r²SCAN gives Ni2IrZnB (space group P4/mmm) a L* (CIELAB colour) of 80, a CIELAB a* of 0.00, a CIELAB b* of 7 and a chroma C* of 7.
r²SCAN predicts that Y2NbIr4Si3 (space group P-4m2) has a L* (CIELAB colour) of 72, a CIELAB a* of 4, a CIELAB b* of -2 and a chroma C* of 5.
r²SCAN predicts that SrMgAl2Sn (space group Imm2) has a L* (CIELAB colour) of 80, a CIELAB a* of -2, a CIELAB b* of -1 and a chroma C* of 2.
r²SCAN gives TiRu6Si5 (space group Cmmm) a L* (CIELAB colour) of 73, a CIELAB a* of 0.00, a CIELAB b* of -5 and a chroma C* of 5.
r2SCAN+rVV10 predicts that TiTe3 (space group P2_1/m) has a L* (CIELAB colour) of 74, a CIELAB a* of -2, a CIELAB b* of -5 and a chroma C* of 6.
r²SCAN predicts that ScNi2Al3 (space group P6/mmm) has a L* (CIELAB colour) of 74, a CIELAB a* of -4, a CIELAB b* of 6 and a chroma C* of 8.
r²SCAN predicts that Ag3Al5 (space group Cm) has a L* (CIELAB colour) of 91, a CIELAB a* of 1, a CIELAB b* of -1 and a chroma C* of 1.
r²SCAN gives BaMg5 (space group P6/mmm) a L* (CIELAB colour) of 89, a CIELAB a* of 0.00, a CIELAB b* of 1 and a chroma C* of 2.
r²SCAN gives Sc2Rh3In2 (space group R-3m) a L* (CIELAB colour) of 76, a CIELAB a* of -5, a CIELAB b* of 7 and a chroma C* of 8.
r2SCAN+rVV10 predicts that CuTe (space group P-3m1) has a L* (CIELAB colour) of 73, a CIELAB a* of -2, a CIELAB b* of 19 and a chroma C* of 19.
r²SCAN gives Y6Mg23Zn (space group Fm-3m) a L* (CIELAB colour) of 85, a CIELAB a* of 0.00, a CIELAB b* of -1 and a chroma C* of 1.
r²SCAN gives YZrRu (space group P-62m) a L* (CIELAB colour) of 79, a CIELAB a* of 0.00, a CIELAB b* of 1 and a chroma C* of 1.